DFT results

## Na3AgO2 (Ibam, no. 72), O monovacancy (V_O), at the chemical potential limit most favorable to the defect
r²SCAN with HSE06 band edges results
remark: further charges may be stable
defect formation energy at the valence band maximum (q = +2): 1.49 eV
defect formation energy at the valence band maximum (q = +1): 1.39 eV
defect formation energy at the valence band maximum (q = 0): 2.23 eV